First-principles data

According to r2SCAN meta-GGA, CsNaBi (I4/mmm) has a density ρ of 4.54 g/cm³, an energy above the lowest-energy combination of other phases of 40 meV per atom, a cohesive energy of 1.83 eV per atom and an electronic DOS g(EF) of 0.06 per eV per atom. At the r2SCAN meta-GGA level, NbWAl (Imma, orthorhombic) shows a density ρ of 10.17 g/cm³, an average nearest-neighbor distance of 2.733 angstrom, a lattice parameter a of 5.161 angstrom, a unit-cell edge length b of 5.174 angstrom, a lattice parameter c of 7.429 angstrom and an average distance from the W site to its 6 nearest neighbors of 2.597 angstrom. According to r2SCAN+rVV10, amorphous hafnium titanium scandium oxide (Ti/(Hf+Ti+Sc) = 0.15, Sc/(Hf+Ti+Sc) = 0.11) (remark: a learned potential made the glass) has a density ρ of 8.23 g/cm³. At the r2SCAN+rVV10 level, Y₂ZnAs₂Se (P6₃mc, hexagonal) shows a density ρ of 5.45 g/cm³, an energy above the lowest-energy combination of other phases of 20 meV per atom and a cohesive energy of 4.68 eV per atom. At the r2SCAN meta-GGA level, ScGa3N4 (Pmn21) shows a density ρ of 5.33 g/cm³, an energy above the lowest-energy combination of other phases of 112 meV per atom and a cohesive energy of 4.89 eV per atom. According to r2SCAN meta-GGA, SrIn (Fdd2, orthorhombic) has a density ρ of 4.89 g/cm³, an energy above the lowest-energy combination of other phases of -29 meV per atom, a cohesive energy of 2.66 eV per atom and an electronic DOS g(EF) of 0.17 per eV per atom. According to r2SCAN meta-GGA, ZrNb₂Pb (P4₂/mmc, tetragonal) has a density ρ of 9.91 g/cm³, an energy above the lowest-energy combination of other phases of 166 meV per atom, a cohesive energy of 5.33 eV per atom and an electronic DOS g(EF) of 1.45 per eV per atom. According to r2SCAN meta-GGA, Ba₈Ru₇O₂₄ (P3m1, trigonal) has a density ρ of 6.83 g/cm³, an energy above the lowest-energy combination of other phases of 2 meV per atom and a cohesive energy of 5.36 eV per atom. At the r2SCAN+rVV10 level, amorphous As33Ga12Se55 (remark: a learned potential made the glass) shows a density ρ of 4.52 g/cm³. According to r2SCAN+rVV10, amorphous Ge-Te-O (cation ratio Ge:Te = 10:90) (remark: a learned potential made the glass) has a density ρ of 5.55 g/cm³. At the r2SCAN+D3(BJ) level, C₁₆H₈Te₃ (P2₁2₁2₁, orthorhombic) shows a density ρ of 2.655 g/cm³, an average nearest-neighbor distance of 1.282 angstrom, a lattice parameter a of 4.169 angstrom, a unit-cell edge length b of 8.377 angstrom, a lattice parameter c of 41.76 angstrom and an average distance from the Te site to its 2 nearest neighbors of 2.061 angstrom. At the r2SCAN meta-GGA level, Sc₃WN₅ (R-3m, rhombohedral) shows a density ρ of 5.96 g/cm³ and a cohesive energy of 6.47 eV per atom.